Simulation summary

Q: What does r2SCAN+U give for NiFeTeO6 (space group P42nm)?
A: The isochoric heat capacity (50 K) is 14.4 J/(mol K), the isochoric heat capacity (100 K) is 57.6 J/(mol K), the isochoric heat capacity (200 K) is 127.8 J/(mol K), the isochoric heat capacity (298 K) is 166.5 J/(mol K), the isochoric heat capacity (600 K) is 207.0 J/(mol K) and the isochoric heat capacity (1000 K) is 217.8 J/(mol K).